Calculated properties

Formula & Space group & System & Theory & Remark & Result \\
\hline
CuLa$_3$O$_2$S$_3$ & Pnma, no. 62 & Mg$_\text{La}$, site 4c at 0.29 0.25 0.39, in the growth that favours it most & r2SCAN with HSE06 band edges & further charges may be stable & formation energy with the Fermi level at midgap 0.77 eV \\
ordered ZnSe$_{0.8}$Te$_{0.2}$ & I$\bar{4}$m2, no. 119 & +2% biaxial strain in the (100) plane, other dimensions held & HSE06 & without LO-TO splitting & top zone-centre optical mode 226 cm^-1 \\
SnGa$_3$Sr & Imm2, no. 44 & - & r2SCAN & - & shear modulus G 17.0 GPa; tensile modulus 46.0 GPa; Poisson ratio (ν) 0.35; density 5.80 g/cc; modulus of hydrostatic compression 51.5 GPa; elastic anisotropy index Aᵁ 6.2 \\
SrHgIn2Ge & I4mm & -2.4% biaxial strain in the (110) plane, other dimensions held & HSE06 & - & lowest optical-branch frequency at the BZ center (negative for an imaginary mode) -26.52 cm^-1 \\